DFT results

r2SCAN run on hexagonal β-CuSCN finished: volume of the conventional unit cell = 135.7 Å³, number of formula units Z = 2
HISS run on Fe7Ni2 (space group P-31m) finished: volume of the conventional unit cell = 114.3 Å³, number of formula units Z = 1
HSE06 run on AcLuSe₃ (space group Cmcm) finished: volume of the conventional unit cell (Z = 4) = 560.2 Å³, volume per atom = 28.01 Å³
r2SCAN run on GeSiO₄ (space group F-43m) finished: volume of the conventional unit cell = 449.5 Å³, number of formula units Z = 4
LDA run on Os₄Hg₃Si₃ (space group C2/m) finished: volume of the conventional unit cell (Z = 2) = 331.1 Å³, volume per atom = 16.56 Å³
SevenNet-0 (machine-learned potential) run on Sr₂AlO₃H (space group I4mm) finished: volume of the conventional unit cell = 187.9 Å³, number of formula units Z = 2
r2SCAN+rVV10 run on Hg3ZnAu8O16 (space group P-4) finished: volume of the conventional unit cell (28 atoms) = 354.5 Å³
PBEsol run on half-Heusler ScNiBi (space group F-43m) finished: volume of the conventional unit cell = 234.5 Å³, number of formula units Z = 4
PBEsol run on DyAlO3 (space group R-3c) finished: volume of the conventional unit cell (hexagonal axes) = 302.3 Å³, number of atoms in the cell = 30, volume per atom = 10.08 Å³
PBEsol run on Ru₄Co₄Ni₃Rh (space group Fmm2) finished: volume of the conventional unit cell (48 atoms) = 564.6 Å³
PET-OMAD-S (machine-learned potential) run on AuIn₂Sn₂Sb (space group R-3m) finished: volume of the conventional unit cell (hexagonal axes) = 450.0 Å³, number of formula units Z = 3
LDA run on Na₂SnZrSe₄ (space group P2/m) finished: volume of the conventional unit cell (Z = 1) = 188.9 Å³